According to r2SCAN with HSE06 band edges, a F atom occupying an O lattice site in Ga2SrAs2O7 (R32, No. 155) (3b site (0, 0, 0.5), under growth conditions most favorable to the defect) (remark: The perfect crystal gains by a distortion that a defect or a carrier set off in another calculation, so it is probably unstable at 0 K, and these numbers are for the undistorted form) has a midgap formation energy of 1.65 eV.
At the r2SCAN with HSE06 band edges level, La on Ca's site in CaB2C2 (I4/mcm) (in the growth that favours it most) shows a midgap formation energy of -0.33 eV.
According to r2SCAN+rVV10 with HSE06 band edges, a N atom occupying a Te lattice site in BeCu2SiTe4 (I-42m, No. 121) (under the most favorable growth conditions for the defect) has a midgap formation energy of 2.85 eV.
At the r2SCAN with HSE06 band edges level, a Cu vacancy defect in CuSi2P3 (Cc, No. 9) (under the most favorable growth conditions for the defect) shows a midgap formation energy of 0.64 eV.
At the r2SCAN+rVV10 with HSE06 band edges level, a N atom occupying a Se lattice site in KAuSe (potassium gold selenide) (Cmcm, No. 63) (under the most favorable growth conditions for the defect) shows a midgap formation energy of 3.71 eV.
At the r2SCAN with HSE06 band edges level, a Mg atom occupying a Tb lattice site in Ti2Tb2O5S2 (I4/mmm, No. 139) (under the most favorable growth conditions for the defect) (remark: further charges may be stable) shows a midgap formation energy of 1.29 eV.
At the r2SCAN with HSE06 band edges level, a N atom occupying a Ge lattice site in dicalcium germanide (Ca2Ge) (Fm-3m, No. 225) (under the most favorable growth conditions for the defect) shows a midgap formation energy of 1.87 eV.
According to r2SCAN with HSE06 band edges, an Er atom occupying a Zr lattice site in Hf7ZrO16 (hafnium zirconium oxide) (P1, No. 1) (under the most favorable growth conditions for the defect) has a midgap formation energy of -0.52 eV.
At the r2SCAN+rVV10 with HSE06 band edges level, Pr on Ge's site in Ge2TeSe (Pm) (site 1a at 0 0 0, in the growth that favours it most) (remark: further charges may be stable) shows a midgap formation energy of 1.43 eV.
At the r2SCAN with HSE06 band edges level, a Si atom occupying an Al lattice site in rhombohedral perovskite LAO (under the most favorable growth conditions for the defect) (remark: further charges may be stable) shows a midgap formation energy of -0.30 eV.
According to r2SCAN+rVV10 with HSE06 band edges, a Te vacancy defect in Bi3AsTe6 (R3m, No. 160) (under growth conditions most conducive to the defect, on the 3a site at (0, 0, 0.7)) (remark: further charges may be stable) has a midgap formation energy of 1.06 eV.
At the r2SCAN with HSE06 band edges level, a Bi vacancy defect in Hf-Ni-Bi compound Hf3Ni4Bi4 (I-42m, No. 121) (4e site at (0, 0, 0.27), most favorable growth conditions for the defect) (remark: further charges may be stable) shows a midgap formation energy of 4.27 eV.
At the r2SCAN+rVV10 with HSE06 band edges level, an Al atom occupying a Hf lattice site in Hf3ZrS8 (hafnium zirconium sulfide) (R-3m, No. 166) (under the most favorable growth conditions for the defect) (remark: further charges may be stable) shows a midgap formation energy of 1.06 eV.
At the r2SCAN+rVV10 with HSE06 band edges level, a Dy atom occupying a Hg lattice site in SnHgCu2Te2Se2 (C2, No. 5) (under the most favorable growth conditions for the defect) shows a midgap formation energy of 1.60 eV.
At the r2SCAN+rVV10 with HSE06 band edges level, a Li atom occupying a Cd lattice site in chalcopyrite cadmium tin arsenide (under the most favorable growth conditions for the defect) shows a midgap formation energy of 0.51 eV.
At the r2SCAN with HSE06 band edges level, an O atom occupying an As lattice site in Ga5As3S3 (Pmm2, No. 25) (Wyckoff 1c, x = 0.5, y = 0, z = 0.26, in the chemical potential limit that most favors the defect) shows a midgap formation energy of 2.06 eV.
At the r2SCAN with HSE06 band edges level, an interstitial H atom in Sr4Ta2O9 (strontium tantalum oxide) (P6_3/m, No. 176) (under the most favorable growth conditions for the defect) shows a midgap formation energy of 0.69 eV.
At the r2SCAN with HSE06 band edges level, an interstitial Al atom in cubic dysprosia (under the most favorable growth conditions for the defect) (remark: further charges may be stable) shows a midgap formation energy of -0.52 eV.
At the r2SCAN+rVV10 with HSE06 band edges level, a N atom occupying a Se lattice site in CuAlSnSe4 (copper aluminum tin selenide) (I-4, No. 82) (under the most favorable growth conditions for the defect) (remark: further charges may be stable) shows a midgap formation energy of 2.75 eV.
According to r2SCAN+rVV10 with HSE06 band edges, Sb on P's site in Sr2ZnSbP (P21/m) (in the growth that favours it most) has a midgap formation energy of 0.82 eV.
At the r2SCAN with HSE06 band edges level, Rh vacancy in RhGeTe (Pbca) (in the growth that favours it most) shows a midgap formation energy of 2.01 eV.
According to r2SCAN with HSE06 band edges, a Mg atom occupying a Cu lattice site in CuInZrSe3 (copper indium zirconium selenide) (Cmcm, No. 63) (under the most favorable growth conditions for the defect) has a midgap formation energy of 0.53 eV.
At the r2SCAN with HSE06 band edges level, Ag vacancy in TbErAg2Se4 (Cmm2) (in the growth that favours it most) shows a midgap formation energy of -0.20 eV.
At the r2SCAN with HSE06 band edges level, an Y vacancy defect in Y2MoO12Se3 (P-1, No. 2) (2i site at (0.27, 0.36, 0.49), under the growth conditions most favorable for the defect) (remark: further charges may be stable) shows a midgap formation energy of 2.76 eV.
At the r2SCAN+rVV10 with HSE06 band edges level, a Se atom occupying a Sb lattice site in RbSb2 (rubidium antimonide) (C2/m, No. 12) (4i site at (0.43, 0, 0.18), under the growth conditions most favorable for the defect) shows a midgap formation energy of 1.01 eV.
At the r2SCAN with HSE06 band edges level, a P atom occupying a Si lattice site in LaSiBO5 stillwellite (P3_1, No. 144) (under the most favorable growth conditions for the defect) shows a midgap formation energy of 0.46 eV.
According to r2SCAN with HSE06 band edges, a Mg atom occupying a Cu lattice site in Ga2Cu2SeS3 (C2, No. 5) (under the most favorable growth conditions for the defect) has a midgap formation energy of 0.63 eV.
According to r2SCAN+rVV10 with HSE06 band edges, Ba on Y's site in BaYCuSe3 (Cmcm) (in the growth that favours it most) has a midgap formation energy of 1.00 eV.
At the r2SCAN+rVV10 with HSE06 band edges level, Ge vacancy in Hg2GeSiAs4 (I-4) (in the growth that favours it most) shows a midgap formation energy of 1.19 eV.
At the r2SCAN with HSE06 band edges level, a F atom occupying an O lattice site in CaBi2O4 (calcium bismuth oxide) (C2/m, No. 12) (4i site at (0.37, 0, 0.04), under the growth conditions most favorable for the defect) (remark: further charges may be stable) shows a midgap formation energy of -0.17 eV.
At the r2SCAN+rVV10 with HSE06 band edges level, a Fe atom occupying a Mg lattice site in Ga2Mg2SeS4 (P-3m1, No. 164) (under the most favorable growth conditions for the defect) shows a midgap formation energy of 0.24 eV.
According to r2SCAN+rVV10 with HSE06 band edges, an interstitial H atom in ScSb3Te6 (R-3m, No. 166) (under the most favorable growth conditions for the defect) has a midgap formation energy of 1.54 eV.